First-principles data

compound	space group	method	remark	result	expt.
non-crystalline Ge–Te (42 at.% Ge and 58 at.% Te)	-	r2SCAN+rVV10	a learned potential made the glass	density 5.57 g/cm3	-
Al2CO5	P-1	r2SCAN+rVV10	-	density 2.86 g/cm3; formation energy ΔE<sub>cp</sub> relative to the most competing phases 32 meV/atom; atomisation energy per atom 6.27 eV/atom	-
PbZrO<sub>3</sub> (lead zirconium oxide)	Pbam, no. 55	r2SCAN meta-GGA	-	density 8.00 g/cm3; formation energy ΔE<sub>cp</sub> relative to the most competing phases 34 meV/atom; atomisation energy per atom 6.12 eV/atom	density 8.3 g/cm³
a-Co–Ta (83 at.% Co and 17 at.% Ta)	-	r2SCAN meta-GGA	a learned potential made the glass	density 11.013 g/cm3; average coordination number Z 12.53; avg. bond length 2.573 angstrom; formation energy per atom 0.064 eV/atom	-
Li<sub>3</sub>Mo<sub>2</sub>Ir<sub>6</sub>Ga intermetallic	Immm, no. 71	rev-vdW-DF2	-	density 14.67 g/cm3; formation energy ΔE<sub>cp</sub> relative to the most competing phases 84 meV/atom; DOS at the Fermi level 0.197 per eV per atom	-
NiAs-type ScTe	-	r2SCAN meta-GGA	-	density 5.58 g/cm3; formation energy ΔE<sub>cp</sub> relative to the most competing phases -12 meV/atom; atomisation energy per atom 4.49 eV/atom; DOS at the Fermi level 0.69 per eV per atom	density 5.65 g/cm³ (hexagonal, 298 K)
TaV<sub>5</sub> intermetallic	Cmmm, no. 65	r2SCAN meta-GGA	-	density 8.551 g/cm3; average nearest-neighbor distance 2.582 angstrom; cell parameter a 4.338 angstrom; cell length b 9.184 angstrom; c-axis length 4.246 angstrom; average distance from the V site to its 8 nearest neighbors 2.630 angstrom	-
Nd<sub>2</sub>CoC (neodymium cobalt carbide)	Immm, no. 71	r2SCAN meta-GGA	-	density 6.50 g/cm3; formation energy ΔE<sub>cp</sub> relative to the most competing phases -24 meV/atom; DOS at the Fermi level 0.57 per eV per atom	-
CsAlO2	Fd-3m	r2SCAN meta-GGA	-	density 4.74 g/cm3	-
MgGaIrO<sub>5</sub> (magnesium gallium iridium oxide)	P-1, no. 2	r2SCAN meta-GGA	-	density 7.15 g/cm3; atomisation energy per atom 4.89 eV/atom	-
Co<sub>2</sub>PtCu<sub>2</sub>Al<sub>3</sub> intermetallic	Pmm2, no. 25	GGA-PBEsol	-	density 8.870 g/cm3; average nearest-neighbor distance 2.463 angstrom; cell parameter a 2.844 angstrom; cell length b 4.069 angstrom; c-axis length 8.427 angstrom; average distance from the Cu site to its 12 nearest neighbors 2.610 angstrom	-
La<sub>2</sub>O<sub>3</sub> (lanthanum oxide)	Pbcn, no. 60	r2SCAN meta-GGA	-	density 6.27 g/cm3; formation energy ΔE<sub>cp</sub> relative to the most competing phases 56 meV/atom; atomisation energy per atom 6.90 eV/atom	La2O3 (P-3m1): cohesive energy 7.052 eV per atom (heats of formation); La2O3 (hexagonal, P-3m1): density 6.57 g/cm³ (theoretical density)